Calculated properties

[r²SCAN] Li2Nb3O3 (Cm): volume of the conventional unit cell (Z = 20) = 1826 Å³, volume per atom = 11.41 Å³
[PBEsol+U] orthorhombic MgZnSeTe (No. 25): volume of the conventional unit cell = 108.3 Å³, number of atoms in the cell = 4
[GGA-PBEsol] monoclinic LaAc2GaN3 (No. 4): volume of the conventional unit cell (28 atoms) = 544.0 Å³, volume per atom = 19.43 Å³
[r²SCAN+rVV10] SrSn3Te4 (Pm-3m): volume of the conventional unit cell = 266.1 Å³, number of formula units Z = 1
[r²SCAN] trigonal Hg4BiSb7 (No. 156): volume of the conventional unit cell = 363.1 Å³, number of formula units Z = 1
[r²SCAN] AgCd2AlS4 (I-42m): volume of the conventional unit cell (Z = 2) = 372.2 Å³
[r²SCAN] CuAu (Pm-3m): volume of the conventional unit cell = 29.02 Å³, number of formula units Z = 1
[r²SCAN] orthorhombic AuGaTeSe (No. 24): volume of the conventional unit cell (16 atoms) = 437.3 Å³
[GGA-PBEsol] orthorhombic BaSrPt2 (No. 51): volume of the conventional unit cell = 223.8 Å³, number of atoms in the cell = 8, volume per atom = 27.97 Å³
[HSE] tetragonal Y3PdAg2 (No. 123): volume of the conventional unit cell = 140.1 Å³, number of formula units Z = 1
[r²SCAN] Zr2AlN (R-3m): volume of the conventional unit cell (hexagonal axes) = 197.1 Å³, number of formula units Z = 3, volume per atom = 16.43 Å³
[r²SCAN] IrCu (P4/nmm): volume of the conventional unit cell = 154.4 Å³, number of formula units Z = 6
[GGA-PBEsol] rhombohedral CoCu4 (No. 166): volume of the conventional unit cell (hexagonal axes) = 166.4 Å³, number of formula units Z = 3
[DFT-LDA] ZrTiN2 (R-3m): volume of the conventional unit cell (hexagonal axes, 12 atoms) = 124.5 Å³, volume per atom = 10.38 Å³
[r²SCAN+rVV10] CdIn2Se4 (I-42m): volume of the conventional unit cell = 796.9 Å³, number of atoms in the cell = 28, volume per atom = 28.46 Å³
[GGA-PBEsol] hexagonal Co3Ge2 (No. 187): volume of the conventional unit cell (5 atoms) = 62.27 Å³
[r²SCAN] Zn2SnGeP4 (Pm): volume of the conventional unit cell = 170.7 Å³, number of atoms in the cell = 8, volume per atom = 21.33 Å³
[r²SCAN+rVV10] orthorhombic SrCa4Sb4 (No. 64): volume of the conventional unit cell = 1133 Å³, number of atoms in the cell = 36
[r²SCAN] orthorhombic LaNiO3 (No. 74): volume of the conventional unit cell (Z = 4) = 222.3 Å³
[HSE] Hg3Zn2Te5 (Imm2): volume of the conventional unit cell = 652.9 Å³, number of formula units Z = 2
[PET-OMat-S (machine-learned potential)] orthorhombic K2PdH3Cl (No. 38): volume of the conventional unit cell (Z = 2) = 283.5 Å³
[r²SCAN+U+rVV10] monoclinic MnPtCl6 (No. 5): volume of the conventional unit cell (Z = 2) = 381.6 Å³
[PET-OMat-S (machine-learned potential)] Rb2Cu2Cl3Br3 (Cm): volume of the conventional unit cell = 584.7 Å³, number of atoms in the cell = 20
[GGA-PBEsol] cubic antiperovskite Sr3GeO (No. 221): volume of the conventional unit cell (5 atoms) = 124.9 Å³